Task: estimate the r2SCAN meta-GGA result for Zr2Ta2SiGe (Imma, #74) (+1% biaxial strain in the (001) plane).
Answer: N(E) within ~0.4 eV of EF 0.409 states/eV per atom, E_strain 4.168 meV per atom and average in-plane normal stress (+ tensile, − compressive) 3.525 GPa

Q: What does vdW-DF-cx give for Cd substituting for Mg (next to 6 Mg, 4 Sr and 2 Zn) in SrMg4Zn (Pmma) (1 in 16)?
A: The N(E) within ~0.4 eV of EF is 0.486 states/eV per atom.